Computed values

## VFe<sub>4</sub>Ga [C2/m, monoclinic]
r²SCAN results
magnetisation: 1.27 T
spin polarisation at Fermi level: -13 %

## Pt<sub>2</sub>B [P6<sub>3</sub>/mmc, hexagonal]
PBEsol results
density of states within about 0.2 eV of the Fermi level: 0.580 states/eV per atom
Drude plasma energy (mean over directions): 6.056 eV
Drude plasma energy (in the basal plane): 6.309 eV
Drude plasma energy (along c): 5.514 eV
resistivity times mean free path, ρλ (mean over directions): 7.933 10⁻¹⁶ Ω m²
resistivity times mean free path, ρλ (in the basal plane): 7.272 10⁻¹⁶ Ω m²

## Zn<sub>4</sub>Te<sub>3</sub>Se [P-43m, cubic], Se 3d, reference: 2H-NbSe2, in space group 194
r²SCAN results
binding energy from the valence band top: 53.87 eV
binding energy shift: 0.77 eV
initial state part of the shift: 0.14 eV
screening part of the shift: 0.63 eV

## KPrP<sub>4</sub>O<sub>12</sub> [P2<sub>1</sub>, monoclinic]
r²SCAN results
electrons per atom (filled shells, O 2p): 5.0
band centre from the valence band top (filled shells, O 2p): -2.76 eV

## Ga4S3Te3 [Cm], sheet, 1 layer
LDA results
cleavage energy: 0.2 J/m²

## Rb2PuO2F4 [C2/m]
r2SCAN shifted to the HSE06 gap results
refractive index at long wavelengths: 1.60
electronic permittivity: 2.55
refractive index at 589 nm: 1.61
birefringence at long wavelengths: 0.210
birefringence at 589 nm: 0.219
Abbe number: 55

## Rb<sub>2</sub>Cu<sub>2</sub>ThTe<sub>4</sub> [C2/m, monoclinic]
r2SCAN+rVV10 results
elastic constant (C46): 2.9 GPa

## Zr3Ti2Zn3 [Immm]
r²SCAN results
states at the Fermi level per eV per atom of its element (Zr 4d): 0.63
states at the Fermi level per eV per atom of its element (Ti 3d): 0.68
states at the Fermi level per eV per atom of its element (Zn 3d): 0.010

## P-62m Pt2Ge(10-10) on P41212 TeO2(101)
r2SCAN+rVV10 results
remark: this method failed a lab check: work of separation
work of separation: 0.86 J/m²

## Sn<sub>6</sub>Te<sub>5</sub>S [C2/m, monoclinic]
r2SCAN+rVV10 results
bulk modulus: 48 GPa

## UIn [P4/mmm, tetragonal]
PBEsol results
remark: doubtful
net moment: 0.9 μB per atom

## cubic CdF<sub>2</sub>(110)/cubic Y<sub>2</sub>O<sub>3</sub>(110) interface
r2SCAN+rVV10 with HSE06 band edges results
valence offset (film less substrate): -2.13 eV
conduction offset (film less substrate): -2.59 eV

## Mg<sub>4</sub>In<sub>4</sub>Ga [Cm, monoclinic]
LDA results
computed band gap: 0.0 eV

## WNiPt<sub>6</sub> [I4/mmm, tetragonal]
r²SCAN results
colour CIELAB (L*): 85
colour CIELAB (a*): 2
colour CIELAB (b*): 1
colour CIELAB (C*): 2

## LiSnP [P6<sub>3</sub>mc, hexagonal], lattice fixed to that of LiZnP
r²SCAN results
mean distance to the nearest neighbour: 2.401 Å
mean distance from the Sn site to its 10 nearest neighbours: 2.668 Å

## C<sub>10</sub>H<sub>9</sub>BrClNO<sub>2</sub> [P2<sub>1</sub>, monoclinic]
r2SCAN+rVV10 results
elastic constant (C44): 7.2 GPa
elastic constant (C55): 11.6 GPa
elastic constant (C66): 6.8 GPa
elastic constant (C15): 1.3 GPa
elastic constant (C25): 2.0 GPa
elastic constant (C35): -6.6 GPa